Calculated properties

crystal	symmetry	case	functional	defect formation energy [eV]
tetragonal ordered Hf₀.₅Zr₀.₅Au	P4mm	neutral gold vacancy, Wyckoff position 1a at (0, 0, 0.53), Au-rich limit	r2SCAN meta-GGA	1.96